r²SCAN+rVV10 gives Ba₅Sb₃O (space group I4/mcm, no. 140) an energy above the ground-state hull of 15 meV/atom, an E_coh of 4.15 eV per atom, a ρ_calc of 5.35 g/cc and a ΔEf with SOC of -1.673 eV per atom.
r²SCAN+U predicts that CuPd₂F₆ (space group P4₂/mnm, no. 136) has an energy above the ground-state hull of 23 meV/atom and a ρ_calc of 5.53 g/cc.
r²SCAN+rVV10 predicts that Ca₂PbAlF₉ (space group P-1, no. 2) has an energy above the ground-state hull of 0.0 meV/atom, an E_coh of 5.28 eV per atom, a ρ_calc of 4.79 g/cc and a ΔEf with SOC of -3.767 eV per atom.
r²SCAN+rVV10 predicts that Rb₂NpSe₃ (space group C2/m, no. 12) has an energy above the ground-state hull of 0.0 meV/atom, an E_coh of 4.05 eV per atom, a ρ_calc of 5.41 g/cc and a ΔEf with SOC of -1.600 eV per atom.
r²SCAN+U+rVV10 predicts that RbMgMoCl₆ (space group P312, no. 149) has an energy above the ground-state hull of 14 meV/atom and a ρ_calc of 2.67 g/cc.
r²SCAN+rVV10 gives Rb₄AuH₃ (space group Pmmm, no. 47) an energy above the ground-state hull of 63 meV/atom, an E_coh of 1.98 eV per atom, a ρ_calc of 3.65 g/cc and a ΔEf with SOC of -0.195 eV per atom.
r2SCAN gives SrCaZn (space group P4/nmm, no. 129) an energy above the ground-state hull of 27 meV/atom, an E_coh of 1.92 eV per atom and a ρ_calc of 3.17 g/cc.
r²SCAN+rVV10 predicts that TlInSnCl6 (space group P312) has an energy above the ground-state hull of 53 meV/atom, an E_coh of 3.11 eV per atom, a ρ_calc of 3.85 g/cc and a ΔEf with SOC of -1.265 eV per atom.
r2SCAN gives LuAg₂ScO₄ (space group P-3m1, no. 164) an energy above the ground-state hull of 18 meV/atom, an E_coh of 5.65 eV per atom and a ρ_calc of 7.06 g/cc.
r²SCAN+rVV10 predicts that RbCeZnS3 (space group Cmcm) has an energy above the ground-state hull of 20 meV/atom, an E_coh of 4.40 eV per atom and a ρ_calc of 3.97 g/cc.
r²SCAN+rVV10 predicts that NbTe₄Br (space group C2/c, no. 15) has an energy above the ground-state hull of 18 meV/atom, an E_coh of 3.49 eV per atom, a ρ_calc of 6.17 g/cc and a ΔEf with SOC of -0.443 eV per atom.
r2SCAN gives TlCaO₂Cl (space group P2₁/m, no. 11) an energy above the ground-state hull of 55 meV/atom, an E_coh of 4.05 eV per atom, a ρ_calc of 4.88 g/cc and a ΔEf with SOC of -1.803 eV per atom.
r²SCAN+rVV10 predicts that KNi₂Te₃ (space group P-3m1, no. 164) has an energy above the ground-state hull of 56 meV/atom, an E_coh of 3.46 eV per atom, a ρ_calc of 5.50 g/cc and a ΔEf with SOC of -0.414 eV per atom.
r²SCAN+rVV10 gives Li₂CeSnCl₈ (space group P-1, no. 2) an energy above the ground-state hull of 128 meV/atom, an E_coh of 3.71 eV per atom, a ρ_calc of 2.90 g/cc and a ΔEf with SOC of -1.915 eV per atom.
r²SCAN+U gives KTl₂PuCl₆ (space group P2₁/c, no. 14) an energy above the ground-state hull of 22 meV/atom and a ρ_calc of 4.61 g/cc.
r²SCAN+U gives Li₂MgNiF₆ (space group R3, no. 146) an energy above the ground-state hull of 13 meV/atom and a ρ_calc of 3.52 g/cc.
r²SCAN+rVV10 gives BaTmAuTe₃ (space group Cmcm, no. 63) (remark: 4f levels left out) an energy above the ground-state hull of 1 meV/atom, a ρ_calc of 7.89 g/cc and a ΔEf with SOC of -1.408 eV per atom.
r2SCAN gives BaCdPF (space group P4/nmm, no. 129) an energy above the ground-state hull of 0.0 meV/atom, an E_coh of 3.89 eV per atom and a ρ_calc of 5.53 g/cc.
r2SCAN predicts that Ba₂SrZn (space group P4mm, no. 99) has an energy above the ground-state hull of 20 meV/atom, an E_coh of 1.93 eV per atom and a ρ_calc of 3.79 g/cc.
r2SCAN gives sillenite bismuth silicon oxide an energy above the ground-state hull of 0.0 meV/atom, an E_coh of 4.16 eV per atom, a ρ_calc of 9.08 g/cc and a ΔEf with SOC of -1.313 eV per atom. In experiments on it, the density is 9.194 g/cm³ (sellenite, single crystal).
r2SCAN predicts that wurtzite-derived Zn₂PN₃ has an energy above the ground-state hull of 0.0 meV/atom, an E_coh of 4.00 eV per atom and a ρ_calc of 5.40 g/cc.
r²SCAN+rVV10 gives AuInSi2Te6 (space group C2/c) an energy above the ground-state hull of 96 meV/atom, an E_coh of 3.21 eV per atom, a ρ_calc of 5.83 g/cc and a ΔEf with SOC of -0.084 eV per atom.
r²SCAN+rVV10 predicts that TlPb2LaS4 (space group P2/m) has an energy above the ground-state hull of 58 meV/atom, an E_coh of 4.29 eV per atom, a ρ_calc of 6.80 g/cc and a ΔEf with SOC of -1.071 eV per atom.
r²SCAN+rVV10 predicts that Cs₄CdP₂ (space group R-3m, no. 166) has an energy above the ground-state hull of 0.0 meV/atom, an E_coh of 2.12 eV per atom and a ρ_calc of 3.79 g/cc.